At the DFT-HSE06 level, triclinic Hf₂ON₂ (space group No. 1) shows a calculated direct band gap of 3.17 eV, a calculated E_gap with SO coupling of 3.02 eV and a calculated spin-orbit-corrected direct band-gap energy of 3.17 eV.

According to PBEsol+DMFT, orthorhombic Co₅GaC₂ (space group No. 71) (+1% equibiaxial strain in (001)) has a largest long-lived d-shell local moment in the paramagnetic state of 0.457 μB, a highest instantaneous on-site magnetic moment of the d electrons of 1.518 μB and a quasiparticle mass enhancement 1/Z of 1.547.